Computed values

We ran hybrid DFT (HSE06) on ZnCdHgS3 [No. 9] and found that its unit-cell volume (Z = 4) is 566.8 Å³.
When BaAlSi [No. 187] is calculated with DFT-PBE, the unit-cell volume is 83.46 Å³ and the number of atoms in the cell is 3.
We ran rev-vdW-DF2 on WTa2Pt [No. 123] and found that its unit-cell volume is 66.75 Å³ and its number of formula units Z is 1.
When PdIn [P63/mmc] is calculated with DFT-PBEsol, the unit-cell volume is 79.37 Å³ and the number of atoms in the cell is 4.
We ran hybrid DFT (HSE06) on HfCuGe [No. 194] and found that its unit-cell volume is 96.12 Å³ and its number of atoms in the cell is 6.
We ran DFT-PBE on FeNiAl5 [No. 38] and found that its unit-cell volume is 785.7 Å³ and its number of formula units Z is 8.
We ran PET-OMat-S (machine-learned potential) on NbAs2 [No. 205] and found that its unit-cell volume (12 atoms) is 266.3 Å³.
We ran DFT (r2SCAN) on HfTiW2Si4 [No. 47] and found that its unit-cell volume is 119.7 Å³ and its number of formula units Z is 1.
When RuMoCSi [P3m1] is calculated with DFT (r2SCAN), the unit-cell volume is 48.30 Å³ and the number of atoms in the cell is 4.
We ran DFT (r2SCAN) on Zn2SeTe [No. 122] and found that its unit-cell volume is 408.3 Å³ and its number of formula units Z is 4.
When C20H16N6O8S2 [No. 2] is calculated with r²SCAN+rVV10, the unit-cell volume is 507.0 Å³ and the number of formula units Z is 1.
We ran PET-MAD-S 1.6 (machine-learned potential) on Zn2SnSiAs4 [I-4] and found that its unit-cell volume (16 atoms) is 373.5 Å³.
When Al3GaO6 [No. 146] is calculated with SevenNet-l3i5+D3(BJ) (machine-learned potential), the unit-cell volume (hexagonal axes) is 267.0 Å³ and the number of formula units Z is 3.
We ran DFT (LDA) on HfSeBr2 [R3m] (remark: doubtful: it relaxed to a cell whose proportions differ from the given one's by over 8%) and found that its unit-cell volume (hexagonal axes, Z = 3) is 320.2 Å³.
We ran BLYP on Y8Ru2CoNi [No. 89] and found that its unit-cell volume (Z = 1) is 300.3 Å³.
We ran DFT-PBEsol on In2BAlAs4 [No. 160] and found that its unit-cell volume (hexagonal axes, 24 atoms) is 554.1 Å³ and its volume per atom is 23.09 Å³.
When V5Co [Cmmm] is calculated with DFT (r2SCAN), the unit-cell volume (12 atoms) is 152.2 Å³ and the volume per atom is 12.68 Å³.
We ran PET-MAD-S 1.6 (machine-learned potential) on Cs2CaMgAs2 [No. 115] and found that its unit-cell volume (6 atoms) is 203.5 Å³.
We ran r²SCAN+rVV10 on ordered Ba0.5Ca0.5Cl4 [No. 10] and found that its unit-cell volume is 285.4 Å³ and its number of atoms in the cell is 10.
We ran hybrid DFT (HSE06) on Ca2HfSe4 [No. 139] and found that its unit-cell volume (Z = 2) is 389.8 Å³.
When ordered Ba0.5Sr0.5Ge2P2 [No. 10] is calculated with r²SCAN+rVV10, the unit-cell volume (10 atoms) is 225.8 Å³ and the volume per atom is 22.58 Å³.
When Bi4Ti3O12 [No. 9] is calculated with DFT (r2SCAN), the unit-cell volume is 977.4 Å³, the number of formula units Z is 4 and the volume per atom is 12.86 Å³.
We ran DFT-PBEsol on α-Ta2C [No. 164] and found that its unit-cell volume (3 atoms) is 40.92 Å³ and its volume per atom is 13.64 Å³.
When C40 NbSi2 is calculated with DFT-PBEsol, the unit-cell volume (Z = 3) is 129.6 Å³ and the volume per atom is 14.40 Å³.